Simulation summary

BiGeTe3 (space group P-31m, no. 162) / r²SCAN+SOC (remark: The undoped crystal's own electrons and holes change the coefficient by 10 μV/K or more up to 10¹⁸ per cm³ at 300 K, up to 10¹⁹ at 600 K and up to 10²⁰ at 900 K, and the second set's often at heavier doping and lower temperature too. Those values, of which some even have their sign reversed, hang on the gap, and on giving electrons and holes the same relaxation time. r2SCAN usually makes a gap too narrow. HSE06 gives these bands a gap of 0.08 eV) / relaxation-time-normalized electrical conductivity of the undoped crystal at 300 K: 0.18 ×10¹⁸ per Ω m s / relaxation-time-normalized electrical conductivity of the undoped crystal at 600 K: 0.86 ×10¹⁸ per Ω m s / relaxation-time-normalized electrical conductivity of the undoped crystal at 900 K: 2.3 ×10¹⁸ per Ω m s
NiSrC2 (space group Amm2, no. 38) / r²SCAN+SOC (remark: The undoped crystal's own electrons and holes change the coefficient by 10 μV/K or more up to 10¹⁹ per cm³ at 300 K, up to 10²⁰ at 600 K and up to 10²¹ at 900 K, and the second set's often at heavier doping and lower temperature too. Those values, of which some even have their sign reversed, hang on the gap, and on giving electrons and holes the same relaxation time. r2SCAN usually makes a gap too narrow. HSE06 gives these bands a gap of 0.51 eV) / conductivity-to-relaxation-time ratio (undoped, a direction, 300 K): 0.24 ×10¹⁸ per Ω m s / conductivity-to-relaxation-time ratio (undoped, a direction, 600 K): 2.3 ×10¹⁸ per Ω m s / conductivity-to-relaxation-time ratio (undoped, a direction, 900 K): 6.7 ×10¹⁸ per Ω m s / undoped electrical conductivity over relaxation time along the b axis at 300 K: 0.18 ×10¹⁸ per Ω m s / undoped electrical conductivity over relaxation time along the b axis at 600 K: 1.8 ×10¹⁸ per Ω m s / undoped electrical conductivity over relaxation time along the b axis at 900 K: 5.4 ×10¹⁸ per Ω m s
TaCuF6 (space group R-3, no. 148) / r²SCAN+SOC (remark: The undoped crystal's own electrons and holes change the coefficient by 10 μV/K or more up to 10¹⁹ per cm³ at 900 K, and the second set's often at heavier doping and lower temperature too. Those values hang on the gap, and on giving electrons and holes the same relaxation time. r2SCAN usually makes a gap too narrow. HSE06 gives these bands a gap of 2.69 eV; The holes are so heavy that they may hop rather than move in bands, which the calculation assumes) / conductivity-to-relaxation-time ratio (undoped, a direction, 600 K): 0.00018 ×10¹⁸ per Ω m s / conductivity-to-relaxation-time ratio (undoped, a direction, 900 K): 0.011 ×10¹⁸ per Ω m s / intrinsic electrical conductivity in the c direction divided by the relaxation time at 600 K: 0.00015 ×10¹⁸ per Ω m s / intrinsic electrical conductivity in the c direction divided by the relaxation time at 900 K: 0.0093 ×10¹⁸ per Ω m s
CdCu2SiTe2S2 (space group C2, no. 5) / HSE06+SOC / relaxation-time-normalized electrical conductivity of the undoped crystal at 900 K: 0.00026 ×10¹⁸ per Ω m s
Ca2N2F (space group C2/c) / HSE06+SOC / σ/τ in the direction of maximum conductivity at zero doping and T = 300 K: 350 ×10¹⁸ per Ω m s / σ/τ in the direction of maximum conductivity at zero doping and T = 600 K: 350 ×10¹⁸ per Ω m s / σ/τ in the direction of maximum conductivity at zero doping and T = 900 K: 350 ×10¹⁸ per Ω m s / electrical conductivity divided by relaxation time (undoped, second-best conducting axis, 300 K): 190 ×10¹⁸ per Ω m s / electrical conductivity divided by relaxation time (undoped, second-best conducting axis, 600 K): 190 ×10¹⁸ per Ω m s / electrical conductivity divided by relaxation time (undoped, second-best conducting axis, 900 K): 190 ×10¹⁸ per Ω m s
Ga2Sr3P4 (space group C2/c, no. 15) / r²SCAN+SOC / σ/τ in the direction of maximum conductivity at zero doping and T = 900 K: 0.0015 ×10¹⁸ per Ω m s / electrical conductivity divided by relaxation time (undoped, second-best conducting axis, 900 K): 0.00083 ×10¹⁸ per Ω m s / relaxation-time-normalized conductivity at 900 K (undoped, third-highest principal value): 0.00068 ×10¹⁸ per Ω m s
YbAuSb (space group P63mc) / r²SCAN+SOC (remark: The undoped crystal's own electrons and holes change the coefficient by 10 μV/K or more up to 10²¹ per cm³ at 300 K, up to 10²¹ at 600 K and up to 10²¹ at 900 K, and the second set's often at heavier doping and lower temperature too. Those values, of which some even have their sign reversed, hang on the overlap, and on giving electrons and holes the same relaxation time. r2SCAN can close a real gap) / conductivity-to-relaxation-time ratio (undoped, a direction, 300 K): 43 ×10¹⁸ per Ω m s / conductivity-to-relaxation-time ratio (undoped, a direction, 600 K): 69 ×10¹⁸ per Ω m s / conductivity-to-relaxation-time ratio (undoped, a direction, 900 K): 110 ×10¹⁸ per Ω m s / intrinsic electrical conductivity in the c direction divided by the relaxation time at 300 K: 18 ×10¹⁸ per Ω m s / intrinsic electrical conductivity in the c direction divided by the relaxation time at 600 K: 26 ×10¹⁸ per Ω m s / intrinsic electrical conductivity in the c direction divided by the relaxation time at 900 K: 45 ×10¹⁸ per Ω m s
NdLiGe (space group P-62m, no. 189) / HSE06 / relaxation-time-normalized electrical conductivity of the undoped crystal at 300 K: 4.8 ×10¹⁸ per Ω m s / relaxation-time-normalized electrical conductivity of the undoped crystal at 600 K: 10 ×10¹⁸ per Ω m s / relaxation-time-normalized electrical conductivity of the undoped crystal at 900 K: 15 ×10¹⁸ per Ω m s
ordered W0.5Mo0.5S2 (space group Amm2, no. 38) / r²SCAN+SOC (remark: The undoped crystal's own electrons and holes change the coefficient by 10 μV/K or more up to 10¹⁸ per cm³ at 900 K, and the second set's often at heavier doping and lower temperature too. Those values hang on the gap, and on giving electrons and holes the same relaxation time. r2SCAN usually makes a gap too narrow. HSE06 gives these bands a gap of 1.49 eV) / relaxation-time-normalized electrical conductivity of the undoped crystal at 600 K: 0.00020 ×10¹⁸ per Ω m s / relaxation-time-normalized electrical conductivity of the undoped crystal at 900 K: 0.013 ×10¹⁸ per Ω m s
BiLa2O5 (space group P21/c, no. 14) / HSE06+SOC / σ/τ in the direction of maximum conductivity at zero doping and T = 300 K: 1.8 ×10¹⁸ per Ω m s / σ/τ in the direction of maximum conductivity at zero doping and T = 600 K: 12 ×10¹⁸ per Ω m s / σ/τ in the direction of maximum conductivity at zero doping and T = 900 K: 23 ×10¹⁸ per Ω m s / electrical conductivity divided by relaxation time (undoped, second-best conducting axis, 300 K): 0.26 ×10¹⁸ per Ω m s / electrical conductivity divided by relaxation time (undoped, second-best conducting axis, 600 K): 1.9 ×10¹⁸ per Ω m s / electrical conductivity divided by relaxation time (undoped, second-best conducting axis, 900 K): 4.2 ×10¹⁸ per Ω m s
Au2BaP4 (space group Fddd, no. 70) / HSE06+SOC / conductivity-to-relaxation-time ratio (undoped, a direction, 600 K): 0.017 ×10¹⁸ per Ω m s / conductivity-to-relaxation-time ratio (undoped, a direction, 900 K): 0.34 ×10¹⁸ per Ω m s / undoped electrical conductivity over relaxation time along the b axis at 600 K: 0.013 ×10¹⁸ per Ω m s / undoped electrical conductivity over relaxation time along the b axis at 900 K: 0.25 ×10¹⁸ per Ω m s / intrinsic electrical conductivity in the c direction divided by the relaxation time at 600 K: 0.0024 ×10¹⁸ per Ω m s / intrinsic electrical conductivity in the c direction divided by the relaxation time at 900 K: 0.042 ×10¹⁸ per Ω m s
In2HfS3 (space group P21/m) / r²SCAN+SOC (remark: The undoped crystal's own electrons and holes change the coefficient by 10 μV/K or more up to 10¹⁹ per cm³ at 300 K, up to 10²⁰ at 600 K and up to 10²⁰ at 900 K, and the second set's often at heavier doping and lower temperature too. Those values, of which some even have their sign reversed, hang on the gap, and on giving electrons and holes the same relaxation time. r2SCAN usually makes a gap too narrow. HSE06 gives these bands a gap of 0.11 eV) / relaxation-time-normalized electrical conductivity of the undoped crystal at 300 K: 1.4 ×10¹⁸ per Ω m s / relaxation-time-normalized electrical conductivity of the undoped crystal at 600 K: 4.7 ×10¹⁸ per Ω m s / relaxation-time-normalized electrical conductivity of the undoped crystal at 900 K: 8.7 ×10¹⁸ per Ω m s
Bi2Sb2S3 (space group R-3m, no. 166) / r²SCAN+SOC (remark: The undoped crystal's own electrons and holes change the coefficient by 10 μV/K or more up to 10¹⁸ per cm³ at 300 K, up to 10²⁰ at 600 K and up to 10²⁰ at 900 K, and the second set's often at heavier doping and lower temperature too. Those values, of which some even have their sign reversed, hang on the gap, and on giving electrons and holes the same relaxation time. r2SCAN usually makes a gap too narrow. HSE06 gives these bands a gap of 0.20 eV) / conductivity-to-relaxation-time ratio (undoped, a direction, 300 K): 0.20 ×10¹⁸ per Ω m s / conductivity-to-relaxation-time ratio (undoped, a direction, 600 K): 2.5 ×10¹⁸ per Ω m s / conductivity-to-relaxation-time ratio (undoped, a direction, 900 K): 7.4 ×10¹⁸ per Ω m s / intrinsic electrical conductivity in the c direction divided by the relaxation time at 300 K: 0.13 ×10¹⁸ per Ω m s / intrinsic electrical conductivity in the c direction divided by the relaxation time at 600 K: 1.5 ×10¹⁸ per Ω m s / intrinsic electrical conductivity in the c direction divided by the relaxation time at 900 K: 4.4 ×10¹⁸ per Ω m s
RuNiTi2Sb2 (space group I-42d, no. 122) / HSE06+SOC / relaxation-time-normalized electrical conductivity of the undoped crystal at 600 K: 0.0046 ×10¹⁸ per Ω m s / relaxation-time-normalized electrical conductivity of the undoped crystal at 900 K: 0.11 ×10¹⁸ per Ω m s
CuSrSb (space group P63/mmc, no. 194) / HSE06+SOC / relaxation-time-normalized electrical conductivity of the undoped crystal at 300 K: 0.036 ×10¹⁸ per Ω m s / relaxation-time-normalized electrical conductivity of the undoped crystal at 600 K: 0.83 ×10¹⁸ per Ω m s / relaxation-time-normalized electrical conductivity of the undoped crystal at 900 K: 2.8 ×10¹⁸ per Ω m s
Sb2SeS2 (space group Pnma, no. 62) / HSE06+SOC / conductivity-to-relaxation-time ratio (undoped, a direction, 600 K): 0.0027 ×10¹⁸ per Ω m s / conductivity-to-relaxation-time ratio (undoped, a direction, 900 K): 0.046 ×10¹⁸ per Ω m s / undoped electrical conductivity over relaxation time along the b axis at 600 K: 0.017 ×10¹⁸ per Ω m s / undoped electrical conductivity over relaxation time along the b axis at 900 K: 0.39 ×10¹⁸ per Ω m s / intrinsic electrical conductivity in the c direction divided by the relaxation time at 600 K: 0.0021 ×10¹⁸ per Ω m s / intrinsic electrical conductivity in the c direction divided by the relaxation time at 900 K: 0.034 ×10¹⁸ per Ω m s
ordered In0.5Al0.5Sb (space group P-4m2, no. 115) / HSE06+SOC / relaxation-time-normalized electrical conductivity of the undoped crystal at 600 K: 0.00013 ×10¹⁸ per Ω m s / relaxation-time-normalized electrical conductivity of the undoped crystal at 900 K: 0.0085 ×10¹⁸ per Ω m s
Sn3S4 (space group C2/m, no. 12) / HSE06+SOC / relaxation-time-normalized electrical conductivity of the undoped crystal at 600 K: 0.0035 ×10¹⁸ per Ω m s / relaxation-time-normalized electrical conductivity of the undoped crystal at 900 K: 0.070 ×10¹⁸ per Ω m s
SnPbS3 (space group Pnma, no. 62) / HSE06+SOC / relaxation-time-normalized electrical conductivity of the undoped crystal at 900 K: 0.00077 ×10¹⁸ per Ω m s
Ag3BO3 (space group R-3c, no. 167) / r²SCAN+SOC (remark: The undoped crystal's own electrons and holes change the coefficient by 10 μV/K or more up to 10¹⁸ per cm³ at 900 K, and the second set's often at heavier doping and lower temperature too. Those values hang on the gap, and on giving electrons and holes the same relaxation time. r2SCAN usually makes a gap too narrow. HSE06 gives these bands a gap of 2.20 eV) / conductivity-to-relaxation-time ratio (undoped, a direction, 900 K): 0.010 ×10¹⁸ per Ω m s / intrinsic electrical conductivity in the c direction divided by the relaxation time at 900 K: 0.0084 ×10¹⁸ per Ω m s
ZnAl2B28 (space group P1) / HSE06+SOC / relaxation-time-normalized electrical conductivity of the undoped crystal at 600 K: 4e-05 ×10¹⁸ per Ω m s / relaxation-time-normalized electrical conductivity of the undoped crystal at 900 K: 0.0039 ×10¹⁸ per Ω m s
PtGeSe (space group Pca21, no. 29) / HSE06+SOC / relaxation-time-normalized electrical conductivity of the undoped crystal at 600 K: 0.0016 ×10¹⁸ per Ω m s / relaxation-time-normalized electrical conductivity of the undoped crystal at 900 K: 0.056 ×10¹⁸ per Ω m s
Ba3Si2As4 (space group C2/c, no. 15) / r²SCAN+SOC (remark: The undoped crystal's own electrons and holes change the coefficient by 10 μV/K or more up to 10¹⁹ per cm³ at 900 K, and the second set's often at heavier doping and lower temperature too. Those values hang on the gap, and on giving electrons and holes the same relaxation time. r2SCAN usually makes a gap too narrow. HSE06 gives these bands a gap of 1.32 eV) / σ/τ in the direction of maximum conductivity at zero doping and T = 600 K: 0.00073 ×10¹⁸ per Ω m s / σ/τ in the direction of maximum conductivity at zero doping and T = 900 K: 0.034 ×10¹⁸ per Ω m s / electrical conductivity divided by relaxation time (undoped, second-best conducting axis, 600 K): 0.00067 ×10¹⁸ per Ω m s / electrical conductivity divided by relaxation time (undoped, second-best conducting axis, 900 K): 0.032 ×10¹⁸ per Ω m s / relaxation-time-normalized conductivity at 600 K (undoped, third-highest principal value): 0.00020 ×10¹⁸ per Ω m s / relaxation-time-normalized conductivity at 900 K (undoped, third-highest principal value): 0.012 ×10¹⁸ per Ω m s
TiAl3-type Ga3Nb / r²SCAN+SOC (remark: The undoped crystal's own electrons and holes change the coefficient by 10 μV/K or more up to 10²¹ per cm³ at 300 K, up to 10²¹ at 600 K and up to 10²¹ at 900 K, and the second set's often at heavier doping and lower temperature too. Those values, of which some even have their sign reversed, hang on the overlap, and on giving electrons and holes the same relaxation time. HSE06 gives these bands no gap) / conductivity-to-relaxation-time ratio (undoped, a direction, 300 K): 82 ×10¹⁸ per Ω m s / conductivity-to-relaxation-time ratio (undoped, a direction, 600 K): 83 ×10¹⁸ per Ω m s / conductivity-to-relaxation-time ratio (undoped, a direction, 900 K): 85 ×10¹⁸ per Ω m s / intrinsic electrical conductivity in the c direction divided by the relaxation time at 300 K: 82 ×10¹⁸ per Ω m s / intrinsic electrical conductivity in the c direction divided by the relaxation time at 600 K: 90 ×10¹⁸ per Ω m s / intrinsic electrical conductivity in the c direction divided by the relaxation time at 900 K: 100 ×10¹⁸ per Ω m s